Simulation summary

Crystal	Symmetry	Theory	net magnetisation (Er-4f moments not included) [μB per formula unit]	Magnetisation without the erbium 4f contribution [T]
potassium cerium erbium sulfide K3Ce2ErS6	C2/m, no. 12	r²SCAN+rVV10	2	0.072